Simulation summary

Calculations on orthorhombic Ag1 Se2 Tm1 (space group P2_12_12_1) with AMSET (on r²SCAN's bands) yield a μ_n (photodiode) of 13.3 cm2/V·s and a μ_p in the photodiode of 24.2 cm2/V·s.
Calculations on cubic Al1 Co2 Fe1 (space group Fm-3m) (at 300 K) with r²SCAN (remark: metallic, and in good metals electrons carry most of the heat; the lattice part leaves out scattering by electrons, so may be too high) yield a carrier thermal conductivity LσT at 300 K calculated with PBEsol of 140 W m-1 K-1, a lattice thermal conductivity κ_L of 52 W m-1 K-1, a lattice thermal conductivity without isotope scattering of 53 W m-1 K-1, a κ_L at 100 nm grain size of 32 W m-1 K-1, a thermal diffusivity of the lattice of 16 mm²/s, a volumetric heat capacity at constant volume of 3.21 MJ/(m³ K) and an anharmonic linewidth/frequency (heat-capacity-weighted, %) of 0.31.
With r²SCAN, we obtain for La2Ir3CuSn4 (space group P-4m2) a real dielectric function ε_1(633 nm) of -2.4 and an imaginary part of the dielectric constant at a wavelength of 633 nm of 14.
With HSE, we obtain for monoclinic Ag1 Ni4 Sb1 (space group C2/m) a V/N of 13 Å^3/atom.
With r²SCAN+rVV10, we obtain for beta-antimony(III) telluride an elastic tensor component C44 of 6.0 GPa, an elastic tensor component C55 of 3.8 GPa, an elastic tensor component C66 of 58.9 GPa, an elastic tensor component C15 of 0.2 GPa, an elastic tensor component C25 of 0.1 GPa and an elastic tensor component C35 of 0.9 GPa.
With r²SCAN+rVV10, we obtain for a bilayer with PbO on top of MoxW1−xSe2 (x = 0.75) an interfacial binding energy (E_b) of 13.6 meV Å⁻², an interface spacing of 3.65 Å and an interfacial dipole step ΔV of -0.205 eV.
With r²SCAN with HSE06 band edges, we obtain for H in an interstitial position in rhombohedral Ge1 I6 K2 O18 (space group R-3) a PL band width W(300 K) for hole capture by the -1 state of 0.59 eV.
With r²SCAN, we obtain for cubic In1 Mn1 Ni4 (space group F-43m) a N_3d(E_F) of Mn in states/(eV·Mn atom) of 0.16, a N_3d(E_F) of Ni in states/(eV·Ni atom) of 0.65, a N_5s(E_F) of In in states/(eV·In atom) of 0.11 and a N_5p(E_F) of In in states/(eV·In atom) of 0.26.
Calculations on Ta2NiSi2 (space group Immm) with GGA-PBEsol yield a lowest Γ-point phonon frequency excluding acoustic modes (imaginary reported as negative) of 87.38 cm-1.
Calculations on rhombohedral Mg2 P1 Se1 (space group R3m) with r²SCAN yield an rms atomic displacement of magnesium per Cartesian direction at 0 K of 0.061 Å, an rms atomic displacement of phosphorus per Cartesian direction at 0 K of 0.053 Å and an rms atomic displacement of selenium per Cartesian direction at 0 K of 0.044 Å.
With r²SCAN+D3(BJ)-ATM, we obtain for vanadium aluminum carbide MAX phase (space group P6_3/mmc) (-3% uniaxial strain along [11-20]) a V/N of 12 Å^3/atom.
Calculations on monoclinic C7H8S (space group P2_1) (+1.2% biaxial strain in the (010) plane) with r²SCAN+D3(BJ) yield a maximum first-shell H–neighbour separation r_max of 1.349 Å and a relative change in the (010) interplanar spacing of -1.447 %.
With PET-MAD-S 1.6 (machine-learned potential), we obtain for La2Al2S (space group R-3m) a lowest Γ-point phonon frequency excluding acoustic modes (imaginary reported as negative) of 83.10 cm-1.
Calculations on orthorhombic Ba2 Mo1 N5 Nb1 (space group Cmc2_1) with r²SCAN yield an electron effective mass m_e* along the a direction of 0.44 m0, a m_e* along c of 6.4 m0 and an effective mass of electrons along the crystallographic b axis of 15 m0.
Calculations on rhombohedral silver tantalate (space group R3c) (on the r2SCAN structure) with GLLB-SC yield a calculated smallest direct gap of 4.43 eV.
With r²SCAN, we obtain for monoclinic C1 Cl2 Eu2 N2 (space group C2/m) a formation energy per atom of -1.8 eV atom⁻¹.
Calculations on tetragonal Ge3 Os1 Sm1 (space group I4mm) with PBEsol+SOC yield a calculated band gap of 0.0 eV.
With ensemble Monte Carlo (on r²SCAN's valleys corrected by HSE06), we obtain for trigonal Cl1 Ga1 S1 (space group P3m1) (bands: hse06, direction: fastest, kelvin: 300, field: 100, length: 50) a peak electron drift velocity of 1.33 10⁷ cm/s, an applied field needed to bring electrons to 90% of their highest drift velocity of 96 kV/cm, an electron peak-velocity field of 130 kV/cm, a drop in electron drift velocity from its peak to its value at twice the peak field of 23 %, an electron v_d (100 kV/cm) of 1.23 10⁷ cm/s and a mean electron energy ⟨E⟩ (F = 100 kV/cm) of 0.133 eV.
Calculations on Nb6WIr (space group Amm2) with r²SCAN yield an elastic tensor component C11 of 318 GPa, an elastic tensor component C12 of 146 GPa, an elastic tensor component C13 of 196 GPa, an elastic tensor component C22 of 365 GPa, an elastic tensor component C23 of 141 GPa and an elastic tensor component C33 of 325 GPa.
With r²SCAN+rVV10, we obtain for orthorhombic C5H4ClNO (space group Fdd2) an abs(C_Q) for N of 3.95 MHz, a N NQR frequency ν_NQR (highest line) of 3.04 MHz, an EFG V_zz (Cl) of 34.6 ×10²¹ V/m², a Cl quadrupolar asymmetry parameter η_Q of 0.14, an abs(C_Q) for Cl of 68.3 MHz and a Cl NQR frequency ν_NQR (highest line) of 34.2 MHz.
Calculations on orthorhombic Ca1 Se4 Y3 (space group Cmmm) with r²SCAN+rVV10 yield a formation energy per atom of -2.1 eV atom⁻¹.
With DD-RSH-CAM, we obtain for As on the S site in orthorhombic zirconium trisulfide (space group Cmcm) (site 8g at 0.2 0.91 0.25) an E(0/−) - E_VBM of 1.40 eV and an E_CBM - E(0/−) of 0.70 eV.
With r²SCAN+rVV10 with dielectric-dependent hybrid r²SCAN band edges, we obtain for F-43m GaP(110) on P-4m2 Ga2AsP(100) [zincblende (110)], fit 3 (remark: this method missed its lab check) an E_v(GaP) - E_v(Ga2AsP) of -0.33 eV and an E_c(GaP) - E_c(Ga2AsP) of 0.13 eV.
Calculations on monoclinic Cs3 F7 Pu1 (space group Cm) with r²SCAN yield an energy above the convex hull of 0.0 meV/atom, a cohesive energy of the solid of 4.49 eV atom⁻¹, a mass density of 4.81 g/cm³ and a formation energy with SOC of -3.460 eV atom⁻¹.